Compound & Space group & Method & Remark & Result \\
\hline
Al$_4$AsSb$_3$ & Pc & PET-OMat-S+D3(BJ) (machine-learned potential) & - & volume of the unit cell 438.5 Å³; number of formula units Z 2 \\
HgCdMg$_2$SeTe$_3$ & Pm & BLYP+D3 & - & volume of the unit cell 264.1 Å³; number of formula units Z 1 \\
MgIn2HfO6 & P-3m1 & DFT (PBEsol) & - & volume of the unit cell 126.1 Å³; number of formula units Z 1 \\
SnSe (stannous selenide) & P6$_3$/mmc & TM & - & volume of the unit cell (4 atoms) 104.5 Å³; volume per atom 26.12 Å³ \\
half-Heusler IrMnSb & - & r2SCAN meta-GGA & - & volume of the unit cell 229.2 Å³; number of formula units Z 4 \\
PbMnSc & P6$_3$/mmc & r2SCAN+rVV10 & - & volume of the unit cell 122.2 Å³; number of atoms in the cell 6; volume per atom 20.37 Å³ \\
Nb$_3$CaO$_6$ & Immm & r2SCAN+rVV10 & - & volume of the unit cell 483.6 Å³; number of formula units Z 4 \\
Sn$_2$Pd$_7$SrP$_2$ & C2/m & r2SCAN meta-GGA & - & volume of the unit cell 454.1 Å³; number of atoms in the cell 24 \\
Ru$_2$B$_3$ & P6$_3$/mmc & r2SCAN meta-GGA & - & volume of the unit cell 93.50 Å³; number of formula units Z 2; volume per atom 9.350 Å³ \\
SrBaGeAs$_2$ & P2$_1$ & DFT (PBEsol) & - & volume of the unit cell 574.4 Å³; number of atoms in the cell 20; volume per atom 28.72 Å³ \\
RhNiK$_2$F$_6$ & I4/mmm & r2SCAN+U & - & volume of the unit cell 280.4 Å³; number of formula units Z 2; volume per atom 14.02 Å³ \\
ordered NbS$_{0.5}$Se$_{1.5}$ & P$\bar{6}$m2 & PBE+D3(BJ) & - & volume of the unit cell (12 atoms) 247.0 Å³ \\
Ba4SbAsH2 & Imma & DFT (PBEsol) & - & volume of the unit cell 931.2 Å³; number of formula units Z 4 \\
CuAl & P$\bar{1}$ & DFT (PBEsol) & - & volume of the unit cell 137.2 Å³; number of atoms in the cell 10 \\
TaWAs2 & Amm2 & DFT (PBEsol) & - & volume of the unit cell 387.2 Å³; number of formula units Z 6 \\
CdZnTe2 & P-4m2 & PET-OMAD-S (machine-learned potential) & - & volume of the unit cell 124.1 Å³; number of formula units Z 1 \\
Fe2MnSi & Fm-3m & AM05 & - & volume of the unit cell (16 atoms) 167.7 Å³ \\
zinc-blende InP & F-43m & PET-OMat-S+D3(BJ) (machine-learned potential) & - & volume of the unit cell (8 atoms) 204.6 Å³ \\
K2TiSb2Se6 & C2/m & r2SCAN+rVV10 & - & volume of the unit cell 633.4 Å³; number of atoms in the cell 22 \\
BiSbSe$_3$ & R3m & MACE-MPA-0 (machine-learned potential) & doubtful: it relaxed to a cell whose proportions differ from the given one's by over 8% & volume of the unit cell (hexagonal axes, 15 atoms) 402.3 Å³ \\
V$_4$Co$_3$SrO$_{12}$ & Im$\bar{3}$ & r2SCAN meta-GGA & - & volume of the unit cell 398.1 Å³; number of atoms in the cell 40 \\
AgNi & P$\bar{6}$m2 & EAM (force field) & - & volume of the unit cell (2 atoms) 29.08 Å³ \\
GaRu$_2$Pa & P4/mmm & r2SCAN meta-GGA & - & volume of the unit cell (Z = 1) 66.36 Å³ \\
InZrS3Cl & P21/m & r2SCAN+rVV10 & - & volume of the unit cell (Z = 2) 284.3 Å³ \\
Ga$_2$AsSb & P3m1 & WC & - & volume of the unit cell 206.1 Å³; number of formula units Z 2 \\
TiMoP$_3$O$_{12}$ & R3c & r2SCAN meta-GGA & - & volume of the unit cell (hexagonal axes, Z = 6) 1383 Å³ \\
tetragonal TBCCO-2201 & - & r2SCAN meta-GGA & - & volume of the unit cell 352.2 Å³; number of atoms in the cell 22 \\
BaSn2O5 & R-3m & r2SCAN meta-GGA & - & volume of the unit cell (hexagonal axes) 1302 Å³; number of atoms in the cell 96 \\
AlFe$_3$Ge & Pm$\bar{3}$m & DFT (PBEsol) & - & volume of the unit cell 78.02 Å³; number of atoms in the cell 5 \\
BaSrNI & P$\bar{6}$m2 & r2SCAN meta-GGA & - & volume of the unit cell (8 atoms) 235.4 Å³; volume per atom 29.42 Å³ \\
Mo5Cr & Cmmm & r2SCAN meta-GGA & - & volume of the unit cell (12 atoms) 180.7 Å³; volume per atom 15.06 Å³ \\
Nb$_6$KSe$_8$ & P$\bar{3}$ & r2SCAN meta-GGA & - & volume of the unit cell (15 atoms) 313.2 Å³; volume per atom 20.88 Å³ \\